Simulation summary

Q: What does r²SCAN+rVV10 give for BiInTeSe2 in No. 160?
A: The unit cell volume (hexagonal axes) is 435.5 Å³ and the number of formula units Z is 3.

Task: estimate the r²SCAN result for NbNi2 in P63/mmc.
Answer: unit cell volume 152.1 Å³, number of formula units Z 4 and volume per atom 12.67 Å³

Task: estimate the LDA result for Y3Co2Se2 in R-3m.
Answer: unit cell volume (hexagonal axes, Z = 3) 415.6 Å³ and volume per atom 19.79 Å³

Q: What does r²SCAN give for ZrPd6Cu5 in No. 65?
A: The unit cell volume is 335.8 Å³ and the number of atoms in the cell is 24.

Task: estimate the r²SCAN result for BaPtSb in No. 194.
Answer: unit cell volume 357.8 Å³ and number of atoms in the cell 12

Q: What does MACE-MPA-0 (machine-learned potential) give for BeZnSeTe in No. 156?
A: The unit cell volume is 93.25 Å³ and the number of formula units Z is 1.

Q: What does GGA-PBEsol give for Sc2Ru3Co in No. 166?
A: The volume of the conventional unit cell (hexagonal axes) is 272.2 Å³ and the number of formula units Z is 3.

Task: estimate the PET-MAD-S 1.6+D3(BJ) (machine-learned potential) result for HfSiC2 in No. 160.
Answer: unit cell volume (hexagonal axes, Z = 3) 155.6 Å³